When a thin (110)-oriented layer of Ti<sub>2</sub>WRh (about 9 Å thick) is calculated with PBEsol+DMFT, the electronic specific heat coefficient is 9.232 mJ/(mol K²).
We ran PBEsol+DMFT on D019 Fe<sub>3</sub>Ga (+3% biaxial strain in the (0001) plane) and found that its electronic specific heat coefficient is 104.92 mJ/(mol K²).
When VW3 (P4/mmm) is calculated with PBEsol+DMFT, the electronic specific heat coefficient is 3.852 mJ/(mol K²).
We ran DFT-r2SCAN on orthorhombic Sr<sub>4</sub>Al<sub>3</sub>Sn (Pmm2) and found that its energy above the convex hull is 80 meV per atom, its cohesive energy per atom is 3.04 eV atom⁻¹, its D(E<sub>F</sub>) is 0.59 per eV per atom, its γ<sub>bare</sub> is 11.04 mJ/(mol K²), its ρ is 3.35 g/cm3 and its DFT+SOC formation energy is -0.386 eV atom⁻¹.
When tetragonal Sr<sub>3</sub>Ag<sub>2</sub>Fe<sub>2</sub>O<sub>5</sub>Se<sub>2</sub> (I4/mmm) is calculated with DFT-r2SCAN, the entropy of lattice vibrations at 50 K is 55 J/(mol K), the entropy of lattice vibrations at 100 K is 153 J/(mol K), the entropy of lattice vibrations at 200 K is 316 J/(mol K), the entropy of lattice vibrations at 298 K is 434 J/(mol K), the entropy of lattice vibrations at 600 K is 662 J/(mol K) and the entropy of lattice vibrations at 1000 K is 837 J/(mol K).
When hexagonal Zr<sub>5</sub>Pt<sub>3</sub> (P6<sub>3</sub>/mcm) is calculated with r2SCAN, harmonic, at constant volume, the harmonic heat capacity at 298 K by r2SCAN is 193.6 J/(mol K).
When tetragonal MgHf<sub>2</sub>Zn<sub>2</sub> (P4/mbm) is calculated with DFT-r2SCAN, the energy above the convex hull is 58 meV per atom, the cohesive energy per atom is 3.61 eV atom⁻¹, the D(E<sub>F</sub>) is 0.67 per eV per atom, the γ<sub>bare</sub> is 7.95 mJ/(mol K²), the ρ is 9.18 g/cm3 and the DFT+SOC formation energy is -0.139 eV atom⁻¹.
We ran PET-OMAD-S (machine-learned potential) on LaInTe2 (Amm2) and found that its lowest zone-centre optic mode frequency (negative when imaginary) is 35.98 cm⁻¹, its mean coefficient of linear thermal expansion at T = 300 K is 11.09 10⁻⁶/K, its Grüneisen coefficient at a temperature of 300 K is 1.154, its isobaric heat capacity C<sub>p</sub> at T = 300 K is 99.28 J/(mol K) and its third-law entropy at 298.15 K is 193.24 J/(mol K).
When cubic CaLaAuCu (F-43m) is calculated with DFT-r2SCAN, the lowest zone-centre optic mode frequency (negative when imaginary) is 47.87 cm⁻¹, the mean coefficient of linear thermal expansion at T = 300 K is 15.26 10⁻⁶/K, the Grüneisen coefficient at a temperature of 300 K is 1.599, the isobaric heat capacity C<sub>p</sub> at T = 300 K is 101.72 J/(mol K) and the third-law entropy at 298.15 K is 193.24 J/(mol K).
We ran DFT-r2SCAN on monoclinic Pd<sub>8</sub>BiP<sub>2</sub> (C2/m) and found that its energy above the convex hull is 18 meV per atom, its cohesive energy per atom is 4.23 eV atom⁻¹, its D(E<sub>F</sub>) is 0.38 per eV per atom, its γ<sub>bare</sub> is 9.9 mJ/(mol K²), its ρ is 10.72 g/cm3 and its DFT+SOC formation energy is -0.408 eV atom⁻¹.
When ScMoB2 (Amm2) is calculated with DFT-r2SCAN, the energy above the convex hull is 53 meV per atom, the cohesive energy per atom is 6.13 eV atom⁻¹, the D(E<sub>F</sub>) is 0.35 per eV per atom, the γ<sub>bare</sub> is 3.36 mJ/(mol K²) and the ρ is 5.91 g/cm3.
When tetragonal WRuCu (I4mm) (-2% biaxial strain in the (110) plane) is calculated with PBEsol+DMFT, the electronic specific heat coefficient is 8.730 mJ/(mol K²).
We ran PBEsol+DMFT on cubic TaFeRhZn (F-43m) and found that its electronic specific heat coefficient is 1.776 mJ/(mol K²).
When monoclinic Ba<sub>2</sub>Cu<sub>2</sub>SbO<sub>6</sub> (C2/m) is calculated with DFT-r2SCAN, the energy above the convex hull is 65 meV per atom, the cohesive energy per atom is 4.70 eV atom⁻¹, the D(E<sub>F</sub>) is 0.38 per eV per atom, the γ<sub>bare</sub> is 9.8 mJ/(mol K²), the ρ is 6.37 g/cm3 and the DFT+SOC formation energy is -1.836 eV atom⁻¹.
When orthorhombic Mg<sub>3</sub>Ni<sub>4</sub>Ge<sub>4</sub> (Immm) is calculated with DFT-r2SCAN, the energy above the convex hull is 59 meV per atom, the cohesive energy per atom is 3.86 eV atom⁻¹, the D(E<sub>F</sub>) is 0.40 per eV per atom, the γ<sub>bare</sub> is 10.3 mJ/(mol K²) and the ρ is 6.12 g/cm3.
When tetragonal La<sub>2</sub>Au<sub>4</sub>InSi<sub>3</sub> (P-4m2) is calculated with DFT-r2SCAN, the energy above the convex hull is 24 meV per atom, the cohesive energy per atom is 4.47 eV atom⁻¹, the D(E<sub>F</sub>) is 0.33 per eV per atom, the γ<sub>bare</sub> is 7.9 mJ/(mol K²), the ρ is 10.13 g/cm3 and the DFT+SOC formation energy is -0.703 eV atom⁻¹.
We ran PBEsol+DMFT on triclinic CuAsN<sub>2</sub> (P1) and found that its electronic specific heat coefficient is 3.184 mJ/(mol K²).
When tetragonal Ti<sub>4</sub>CrAu<sub>3</sub> (P4/mmm) is calculated with DFT-r2SCAN, the energy above the convex hull is 67 meV per atom, the cohesive energy per atom is 4.39 eV atom⁻¹, the D(E<sub>F</sub>) is 0.67 per eV per atom, the γ<sub>bare</sub> is 12.72 mJ/(mol K²), the ρ is 10.62 g/cm3 and the DFT+SOC formation energy is -0.357 eV atom⁻¹.
When WIrB4 (P-6m2) is calculated with DFT-r2SCAN, the energy above the convex hull is 59 meV per atom, the cohesive energy per atom is 6.88 eV atom⁻¹, the D(E<sub>F</sub>) is 0.31 per eV per atom, the γ<sub>bare</sub> is 4.32 mJ/(mol K²), the ρ is 12.38 g/cm3 and the DFT+SOC formation energy is -0.232 eV atom⁻¹.
When amorphous Fe60Co20B20 is calculated with DFT-r2SCAN (remark: a learned potential made the glass), the vibrational contribution to the entropy at 300 K is 3.02 k_B per atom and the ZPE is 48.5 meV per atom.
We ran DFT-r2SCAN on CaPd2O4 (I41/a) and found that its energy above the convex hull is 90 meV per atom, its cohesive energy per atom is 4.41 eV atom⁻¹, its D(E<sub>F</sub>) is 0.52 per eV per atom, its γ<sub>bare</sub> is 8.61 mJ/(mol K²) and its ρ is 6.19 g/cm3.
We ran PBEsol+DMFT on alpha-FeSi<sub>2</sub> and found that its electronic specific heat coefficient is 2.568 mJ/(mol K²).
When tetragonal Zr<sub>4</sub>WMn<sub>5</sub> (P4/mmm) (on the lattice of Ti4WMn5) is calculated with PBEsol+DMFT, the electronic specific heat coefficient is 34.79 mJ/(mol K²).
We ran PBEsol+DMFT on tetragonal TiTaSb (I4/mmm) and found that its electronic specific heat coefficient is 4.983 mJ/(mol K²).
We ran DFT-r2SCAN on hexagonal ScFe<sub>4</sub>B (P6/mmm) and found that its energy above the convex hull is 87 meV per atom, its cohesive energy per atom is 4.99 eV atom⁻¹, its D(E<sub>F</sub>) is 0.38 per eV per atom, its γ<sub>bare</sub> is 5.34 mJ/(mol K²) and its ρ is 6.26 g/cm3.
We ran r2SCAN+rVV10 on melt-quenched amorphous tantalum zirconium lanthanum oxide (Ta<sub>0.43</sub>Zr<sub>0.35</sub>La<sub>0.22</sub>O<sub>2.105</sub>) (remark: a learned potential made the glass) and found that its vibrational contribution to the entropy at 300 K is 2.51 k_B per atom and its ZPE is 66.9 meV per atom.
We ran r2SCAN+rVV10 on tetragonal Hg<sub>2</sub>AuAlSe<sub>4</sub> (I-42m) and found that its energy above the convex hull is 81 meV per atom, its cohesive energy per atom is 2.86 eV atom⁻¹, its D(E<sub>F</sub>) is 0.005 per eV per atom, its γ<sub>bare</sub> is 0.088 mJ/(mol K²), its ρ is 7.40 g/cm3 and its DFT+SOC formation energy is -0.380 eV atom⁻¹.
We ran DFT-r2SCAN on trigonal NiPdBi<sub>2</sub> (P-3m1) and found that its energy above the convex hull is 30 meV per atom, its cohesive energy per atom is 3.46 eV atom⁻¹, its D(E<sub>F</sub>) is 0.57 per eV per atom, its γ<sub>bare</sub> is 5.36 mJ/(mol K²), its ρ is 11.56 g/cm3 and its DFT+SOC formation energy is -0.070 eV atom⁻¹.
When AlB2-type CrB<sub>2</sub> (P6/mmm) is calculated with PBEsol+DMFT, the electronic specific heat coefficient is 18.636 mJ/(mol K²). When it is measured, the Sommerfeld coefficient is 13.59 mJ/(mol K²).
We ran PBEsol+DMFT on NiAlSn (I4mm) and found that its electronic specific heat coefficient is 4.050 mJ/(mol K²).
We ran PBEsol+DMFT on monoclinic IrCo<sub>2</sub> (C2/m) and found that its electronic specific heat coefficient is 38.52 mJ/(mol K²).
When monoclinic Fe<sub>3</sub>Co<sub>7</sub> (C2/m) is calculated with DFT-r2SCAN, the energy above the convex hull is 17 meV per atom, the cohesive energy per atom is 4.82 eV atom⁻¹, the D(E<sub>F</sub>) is 0.71 per eV per atom, the γ<sub>bare</sub> is 16.6 mJ/(mol K²) and the ρ is 8.57 g/cm3.